Simulation summary

## ordered CaSe0.2S0.8 (space group C2/m)
r2SCAN results
highest lattice vibrational frequency: 338 cm^-1
highest long-wavelength LO phonon frequency ω_LO: 338 cm^-1
mean vibrational frequency: 191 cm^-1
Θ_D from the first moment of the phonon DOS: 366 K
max. phononic bandgap width: 0 cm^-1
phonon zero-point energy E_ZP: 35.5 meV per atom

## ordered AgGaTe0.5S1.5 (space group C2)
r2SCAN results
highest lattice vibrational frequency: 371 cm^-1
highest long-wavelength LO phonon frequency ω_LO: 371 cm^-1
mean vibrational frequency: 170 cm^-1
Θ_D from the first moment of the phonon DOS: 327 K
max. phononic bandgap width: 44 cm^-1
phonon zero-point energy E_ZP: 31.7 meV per atom